Simulation summary

- Rh₆Zn₅Al (Cmmm, orthorhombic): r²SCAN Rh 4d electron count per atom (filled states) 8.7, band center ε_4d − E_F of occupied Rh states -2.06 eV, Zn 3d electron count per atom (filled states) 10, band center ε_3d − E_F of occupied Zn states -6.75 eV, Al 3p electron count per atom (filled states) 2.3, band center ε_3p − E_F of occupied Al states -3.75 eV
- SrCuAgGe₂ (I4̄m2, tetragonal): r²SCAN Ge 4p electron count per atom (filled states) 3.4, band center ε_4p − E_F of occupied Ge states -2.71 eV
- SrBiCuSe3 (P21/m): r²SCAN+rVV10 Bi 6s electron count per atom (filled states) 2.0, centroid of the occupied Bi 6s PDOS (E_VBM = 0) -10.93 eV, Bi 6p electron count per atom (filled states) 2.2, Cu 3d electron count per atom (filled states) 9.8, centroid of the occupied Cu 3d PDOS (E_VBM = 0) -1.97 eV, Se 4p electron count per atom (filled states) 4.9
- Li4Bi2O5 (P-1): r²SCAN Bi 6s electron count per atom (filled states) 1.5, centroid of the occupied Bi 6s PDOS (E_VBM = 0) -8.37 eV, Bi 6p electron count per atom (filled states) 1.6, centroid of the occupied Bi 6p PDOS (E_VBM = 0) -3.24 eV, O 2p electron count per atom (filled states) 5.2, centroid of the occupied O 2p PDOS (E_VBM = 0) -2.06 eV
- CuAu-I ordered InGaAs₂: r²SCAN+rVV10 As 4s electron count per atom (filled states) 1.5, centroid of the occupied As 4s PDOS (E_VBM = 0) -10.88 eV, As 4p electron count per atom (filled states) 3.7, centroid of the occupied As 4p PDOS (E_VBM = 0) -2.87 eV
- Co₂Pd₉Pt (P4/mmm, tetragonal): r²SCAN Co 3d electron count per atom (filled states) 7.5, band center ε_3d − E_F of occupied Co states -2.66 eV, Pd 4d electron count per atom (filled states) 9.3, band center ε_4d − E_F of occupied Pd states -2.79 eV, Pt 5d electron count per atom (filled states) 9.0, band center ε_5d − E_F of occupied Pt states -2.78 eV
- C5H7I3N2 (P-1): r²SCAN+rVV10 I 5p electron count per atom (filled states) 5.2, centroid of the occupied I 5p PDOS (E_VBM = 0) -1.41 eV
- NbNiAl (Amm2, orthorhombic): r²SCAN Nb 4d electron count per atom (filled states) 4.3, band center ε_4d − E_F of occupied Nb states -2.01 eV, Ni 3d electron count per atom (filled states) 8.8, band center ε_3d − E_F of occupied Ni states -2.32 eV, Al 3p electron count per atom (filled states) 2.4, band center ε_3p − E_F of occupied Al states -3.45 eV
- Ni₂Fe₃Sn(PO₄)₆ (R3, rhombohedral): r²SCAN+U Ni 3d electron count per atom (filled states) 8.2, band center ε_3d − E_F of occupied Ni states -2.88 eV, Fe 3d electron count per atom (filled states) 5.6, band center ε_3d − E_F of occupied Fe states -5.69 eV, Sn 5s electron count per atom (filled states) 0.6, band center ε_5s − E_F of occupied Sn states -8.58 eV
- Y₅Ru₂Sb (I4/mcm, tetragonal): r²SCAN Sb 5p electron count per atom (filled states) 3.9, band center ε_5p − E_F of occupied Sb states -3.09 eV
- LiRuF5 (C2/c): r²SCAN Ru 4d electron count per atom (filled states) 5.6, centroid of the occupied Ru 4d PDOS (E_VBM = 0) -3.81 eV, F 2p electron count per atom (filled states) 5.6, centroid of the occupied F 2p PDOS (E_VBM = 0) -4.61 eV
- RbBe2ScCl8 (R-3): r²SCAN+rVV10 Rb 4p electron count per atom (filled states) 6.0, centroid of the occupied Rb 4p PDOS (E_VBM = 0) -8.58 eV, Sc 3d electron count per atom (filled states) 1.4, Cl 3p electron count per atom (filled states) 5.4, centroid of the occupied Cl 3p PDOS (E_VBM = 0) -2.02 eV